First-principles data

* InAlNAs in Pmm2: PET-MAD-S 1.6 (machine-learned potential) volume of the conventional unit cell (Z = 1) 73.09 Å³
* cubic double perovskite Ba2BiTaO6: AM05 volume of the conventional unit cell (Z = 4) 636.5 Å³
* Hf3ZrSe6Te2 in P2/m, no. 10: HSE06+D3(BJ) volume of the conventional unit cell (12 atoms) 299.5 Å³
* CsCl-type CoFe: PW91 volume of the conventional unit cell 23.25 Å³, number of atoms in the cell 2
* CdHg2S3 in Cmc21, no. 36: PET-MAD-S 1.6 (machine-learned potential) volume of the conventional unit cell (Z = 4) 622.2 Å³
* Ca2HfO4 in P4122, no. 91: r²SCAN volume of the conventional unit cell (28 atoms) 411.6 Å³, volume per atom 14.70 Å³
* ZnCdC2O6 in R-3, no. 148: RPBE volume of the conventional unit cell (hexagonal axes) 338.6 Å³, number of formula units Z 3, volume per atom 11.29 Å³
* In3Ga2P5 in P4/mmm: PBEsol volume of the conventional unit cell 203.3 Å³, number of formula units Z 1
* Ga3AlAs2Sb2 in Cm, no. 8: SevenNet-0 (machine-learned potential) volume of the conventional unit cell (16 atoms) 428.1 Å³
* Pb3Zn3S2Se4 in P3m1: LDA volume of the conventional unit cell 319.7 Å³, number of atoms in the cell 12
* Al6NP4As in P3m1, no. 156: r²SCAN volume of the conventional unit cell (12 atoms) 228.7 Å³, volume per atom 19.06 Å³
* Sr2Pt3 in R-3m, no. 166: r²SCAN volume of the conventional unit cell (hexagonal axes, Z = 3) 349.1 Å³, volume per atom 23.27 Å³
* YGaN2 in R-3m, no. 166: PET-MAD-S 1.6 (machine-learned potential) volume of the conventional unit cell (hexagonal axes) 143.1 Å³, number of formula units Z 3
* Ti8Mo2NiPt in I4/mmm, no. 139: r²SCAN volume of the conventional unit cell (24 atoms) 376.3 Å³
* Ni17CuSn4TeSe3 in P4mm, no. 99: r²SCAN volume of the conventional unit cell (26 atoms) 358.3 Å³
* Sc2B2S5O in C2, no. 5: PBE volume of the conventional unit cell 352.2 Å³, number of atoms in the cell 20, volume per atom 17.61 Å³
* BaSrHf2O6 in P4/mmm, no. 123: PBEsol volume of the conventional unit cell 140.4 Å³, number of formula units Z 1
* LiCaH3 in Pm-3m, no. 221: PBEsol+D3(BJ) volume of the conventional unit cell 43.21 Å³, number of formula units Z 1
* BaSr3S4 in P4/mmm, no. 123: PBEsol volume of the conventional unit cell 224.0 Å³, number of formula units Z 1, volume per atom 28.00 Å³
* half-Heusler HoAuSn: r²SCAN volume of the conventional unit cell (12 atoms) 295.0 Å³
* CrCo2Ga in I4/mmm, no. 139: PBEsol volume of the conventional unit cell 89.84 Å³, number of formula units Z 2
* Ba2TiReO6 in P63mc, no. 186: r²SCAN volume of the conventional unit cell 277.0 Å³, number of formula units Z 2
* Li2ThSn in Fm-3m, no. 225: PBE volume of the conventional unit cell (16 atoms) 331.7 Å³
* RuCoCuAl in F-43m: PBE volume of the conventional unit cell (16 atoms) 202.1 Å³